Computed values

r²SCAN+rVV10 predicts that NaTeO₃F (No. 14) has a cell volume V (Z = 4) of 326.2 Å³.
PBEsol gives In₃PAs₂ (No. 119) a unit cell volume (12 atoms) of 327.3 Å³.
BEEF-vdW gives AuTa (No. 129) a volume of the unit cell (Z = 2) of 72.79 Å³.
HSE06 predicts that SnPb₂S₃ (No. 59) has a unit cell volume of 321.6 Å³ and a number of atoms in the cell of 12.
CHGNet 0.3.0 (machine-learned potential) predicts that SnZr₃ (No. 194) has a cell volume of 179.5 Å³ and a number of formula units Z of 2.
r²SCAN+U gives V2SF4 (P4/nmm) a cell volume V of 212.1 Å³, a number of formula units Z of 2 and a volume per atom of 15.15 Å³.
r²SCAN predicts that Al₂GaAs₃ (No. 156) has a conventional cell volume (12 atoms) of 274.0 Å³ and a volume per atom of 22.83 Å³.
PBE gives BT8 Si a unit-cell volume (16 atoms) of 290.9 Å³.
r²SCAN gives Mg₂C₃ (No. 12) a cell volume V of 108.8 Å³ and a number of formula units Z of 2.
PET-MAD-S 1.6+D3(BJ) (machine-learned potential) gives WMoS4 (P-6m2) a conventional cell volume of 107.2 Å³ and a number of formula units Z of 1.
PET-OMat-S (machine-learned potential) gives AuAgNa₂Te₂ (No. 187) a volume of the conventional unit cell of 165.6 Å³ and a number of formula units Z of 1.
HSEsol predicts that InCdRbSb₂ (No. 119) has a unit cell volume of 329.3 Å³ and a number of atoms in the cell of 10.
r²SCAN predicts that HgGd₂O₄ (No. 164) has a cell volume of 115.7 Å³ and a number of atoms in the cell of 7.
BEEF-vdW predicts that ScInGe₂O₇ (No. 12) has a volume of the conventional unit cell (44 atoms) of 583.0 Å³ and a volume per atom of 13.25 Å³.
PBEsol gives NbFeTe₂ (No. 53) a volume of the conventional unit cell (Z = 4) of 356.3 Å³ and a volume per atom of 22.27 Å³.
r²SCAN predicts that Pt₄Gd₃Ba (No. 59) has a cell volume (Z = 2) of 391.4 Å³ and a volume per atom of 24.46 Å³.